Simulation summary

With r2SCAN+rVV10, we obtain for Hf2TaSe6 (C2/m) an average atomic basin volume of hafnium from Bader analysis of 12.9 Å³, an average atomic basin volume of tantalum from Bader analysis of 13.7 Å³ and an average atomic basin volume of selenium from Bader analysis of 30.3 Å³.

With r2SCAN with spin–orbit coupling, we obtain for p-type conduction in Cu2O2Sr (I41/amd) a peak relaxation-time-normalized power factor at 300 K of 7.9 ×10¹⁰ W/(m K² s), a peak relaxation-time-normalized power factor at 600 K of 11 ×10¹⁰ W/(m K² s) and a peak relaxation-time-normalized power factor at 900 K of 12 ×10¹⁰ W/(m K² s).